{"compound": "cubic perovskite strontium ferrate(IV)", "method": "PBEsol+DMFT", "largest screened d-shell local moment in the paramagnetic phase [μB]": 3.703, "largest equal-time local magnetic moment of any d shell [μB]": 3.870}
{"compound": "TaNbV₁₀", "space_group": "No. 12", "method": "PBEsol+DMFT", "largest screened d-shell local moment in the paramagnetic phase [μB]": 0.375, "largest equal-time local magnetic moment of any d shell [μB]": 1.933, "effective mass enhancement": 1.345}
{"compound": "Ba₂Ti₃MnAs₄O₂", "space_group": "No. 69", "method": "PBEsol+DMFT", "largest screened d-shell local moment in the paramagnetic phase [μB]": 3.564, "largest equal-time local magnetic moment of any d shell [μB]": 3.728}
{"compound": "Rh6CuNiAl4", "space_group": "I4/mmm", "method": "PBEsol+DMFT", "largest screened d-shell local moment in the paramagnetic phase [μB]": 0.789, "largest equal-time local magnetic moment of any d shell [μB]": 1.152}
{"compound": "ZrNi2Si2", "space_group": "I4/mmm", "system": "+4.5% shear strain between [100] and [001]", "method": "PBEsol+DMFT", "largest screened d-shell local moment in the paramagnetic phase [μB]": 0.056, "largest equal-time local magnetic moment of any d shell [μB]": 0.966, "effective mass enhancement": 1.142}
{"compound": "YFe₂GeP", "space_group": "No. 107", "system": "ε = +2.4% along [110], all other strain components zero", "method": "PBEsol+DMFT", "largest screened d-shell local moment in the paramagnetic phase [μB]": 0.212, "largest equal-time local magnetic moment of any d shell [μB]": 1.711, "effective mass enhancement": 1.317}
{"compound": "WFeCoSi", "space_group": "F-43m", "system": "on the lattice of NbFeCoSi", "method": "PBEsol+DMFT", "largest screened d-shell local moment in the paramagnetic phase [μB]": 1.024, "largest equal-time local magnetic moment of any d shell [μB]": 1.897, "effective mass enhancement": 2.379}
{"compound": "rock-salt YN", "space_group": "Fm-3m", "system": "Ru substituting for Y, 1 in 16", "method": "PBEsol+DMFT", "largest screened d-shell local moment in the paramagnetic phase [μB]": 0.797, "largest equal-time local magnetic moment of any d shell [μB]": 1.579}
{"compound": "Nb₂IrCo₃", "space_group": "No. 166", "system": "using the Zr₂IrCo₃ cell parameters", "method": "PBEsol+DMFT", "largest screened d-shell local moment in the paramagnetic phase [μB]": 0.418, "largest equal-time local magnetic moment of any d shell [μB]": 1.765, "effective mass enhancement": 1.460}
{"compound": "Ag2FeCuP2O8", "space_group": "P-4", "system": "-1.5% uniaxial strain along [001]", "method": "PBEsol+DMFT", "largest screened d-shell local moment in the paramagnetic phase [μB]": 3.828, "largest equal-time local magnetic moment of any d shell [μB]": 3.854}
{"compound": "V₂Pt₃Zn", "space_group": "No. 123", "system": "[001] axis strained uniaxially by -0.75%", "method": "PBEsol+DMFT", "largest screened d-shell local moment in the paramagnetic phase [μB]": 0.401, "largest equal-time local magnetic moment of any d shell [μB]": 1.957, "effective mass enhancement": 1.374}
{"compound": "Ta₃MoSi₂C₆", "space_group": "No. 156", "method": "PBEsol+DMFT", "largest screened d-shell local moment in the paramagnetic phase [μB]": 0.282, "largest equal-time local magnetic moment of any d shell [μB]": 1.750}
{"compound": "TaRhAu", "space_group": "No. 107", "method": "PBEsol+DMFT", "largest screened d-shell local moment in the paramagnetic phase [μB]": 0.046, "largest equal-time local magnetic moment of any d shell [μB]": 1.225, "effective mass enhancement": 1.037}
{"compound": "CaRu2P2", "space_group": "I4/mmm", "method": "PBEsol+DMFT", "largest screened d-shell local moment in the paramagnetic phase [μB]": 0.049, "largest equal-time local magnetic moment of any d shell [μB]": 1.414, "effective mass enhancement": 1.072}
{"compound": "barium iron tantalate", "space_group": "No. 123", "system": "using the Sr₂FeTaO₆ cell parameters", "method": "PBEsol+DMFT", "largest screened d-shell local moment in the paramagnetic phase [μB]": 4.565, "largest equal-time local magnetic moment of any d shell [μB]": 4.610}
{"compound": "Co₃Ni", "space_group": "No. 194", "system": "under 8 GPa", "method": "PBEsol+DMFT", "largest screened d-shell local moment in the paramagnetic phase [μB]": 0.782, "largest equal-time local magnetic moment of any d shell [μB]": 1.599, "effective mass enhancement": 2.208}
{"compound": "niobium monoxide", "space_group": "No. 221", "system": "Ag atom occupying a Nb lattice site (Ag_Nb), on 1 of 12 sublattice sites", "method": "PBEsol+DMFT", "largest screened d-shell local moment in the paramagnetic phase [μB]": 0.140, "largest equal-time local magnetic moment of any d shell [μB]": 1.588}
{"compound": "RuGe₂Al₆", "space_group": "No. 189", "method": "PBEsol+DMFT", "largest screened d-shell local moment in the paramagnetic phase [μB]": 0.053, "largest equal-time local magnetic moment of any d shell [μB]": 1.341, "effective mass enhancement": 1.018}
{"compound": "ScCoZn", "space_group": "No. 74", "method": "PBEsol+DMFT", "largest screened d-shell local moment in the paramagnetic phase [μB]": 0.190, "largest equal-time local magnetic moment of any d shell [μB]": 1.419, "effective mass enhancement": 1.262}
{"compound": "SrNiGe₃", "space_group": "No. 107", "system": "neutral Sr vacancy (V_Sr), 25-atom supercell", "method": "PBEsol+DMFT", "largest screened d-shell local moment in the paramagnetic phase [μB]": 0.054, "largest equal-time local magnetic moment of any d shell [μB]": 0.972}
{"compound": "MnCoRu4Sb2", "space_group": "P4/mmm", "system": "2 + 2 superlattice", "method": "PBEsol+DMFT", "remark": "not the ground state", "largest screened d-shell local moment in the paramagnetic phase [μB]": 3.584, "largest equal-time local magnetic moment of any d shell [μB]": 3.748}
{"compound": "Ru₂CoNi₂Al₃", "space_group": "No. 160", "system": "[11̄00] axis strained uniaxially by +3%", "method": "PBEsol+DMFT", "largest screened d-shell local moment in the paramagnetic phase [μB]": 1.681, "largest equal-time local magnetic moment of any d shell [μB]": 1.924}
{"compound": "HfNb3N4", "space_group": "Pmm2", "method": "PBEsol+DMFT", "largest screened d-shell local moment in the paramagnetic phase [μB]": 0.135, "largest equal-time local magnetic moment of any d shell [μB]": 1.578, "effective mass enhancement": 1.076}
{"compound": "ThCr2Si2-type LaCo₂P₂", "system": "under 6 GPa", "method": "PBEsol+DMFT", "largest screened d-shell local moment in the paramagnetic phase [μB]": 0.352, "largest equal-time local magnetic moment of any d shell [μB]": 1.399, "effective mass enhancement": 1.590}
{"compound": "calcium ferrate(VI)", "space_group": "No. 82", "system": "using the CaRuO₄ cell parameters", "method": "PBEsol+DMFT", "largest screened d-shell local moment in the paramagnetic phase [μB]": 1.580, "largest equal-time local magnetic moment of any d shell [μB]": 2.196}
{"compound": "SnV4CGe4", "space_group": "I-4m2", "system": "on the lattice of SnSi4CGe4", "method": "PBEsol+DMFT", "largest screened d-shell local moment in the paramagnetic phase [μB]": 2.411, "largest equal-time local magnetic moment of any d shell [μB]": 2.846}
{"compound": "NiZnSn₂O₆", "space_group": "No. 146", "method": "PBEsol+DMFT", "largest screened d-shell local moment in the paramagnetic phase [μB]": 1.879, "largest equal-time local magnetic moment of any d shell [μB]": 1.913}
{"compound": "NbRhCoGa", "space_group": "F-43m", "system": "(110) surface, 8.6 Å film", "method": "PBEsol+DMFT", "largest screened d-shell local moment in the paramagnetic phase [μB]": 0.531, "largest equal-time local magnetic moment of any d shell [μB]": 1.733, "effective mass enhancement": 1.438}
{"compound": "FeRhCoGa", "space_group": "No. 216", "method": "PBEsol+DMFT", "largest screened d-shell local moment in the paramagnetic phase [μB]": 2.783, "largest equal-time local magnetic moment of any d shell [μB]": 2.946}
{"compound": "Mn₂Co₄AlGe", "space_group": "No. 166", "system": "Fe atom occupying a Mn lattice site (Fe_Mn), on 1 of 8 sublattice sites", "method": "PBEsol+DMFT", "largest screened d-shell local moment in the paramagnetic phase [μB]": 3.315, "largest equal-time local magnetic moment of any d shell [μB]": 3.516}
{"compound": "glaserite-type Rb₃NaRu₂O₈", "system": "N atom occupying an O lattice site (N_O) (2-fold site), on 1 of 24 sublattice sites", "method": "PBEsol+DMFT", "largest screened d-shell local moment in the paramagnetic phase [μB]": 1.291, "largest equal-time local magnetic moment of any d shell [μB]": 1.966}
{"compound": "Mg₂FeO₄", "space_group": "No. 141", "system": "Mn atom occupying a Mg lattice site (Mn_Mg), on 1 of 8 sublattice sites", "method": "PBEsol+DMFT", "largest screened d-shell local moment in the paramagnetic phase [μB]": 4.585, "largest equal-time local magnetic moment of any d shell [μB]": 4.627}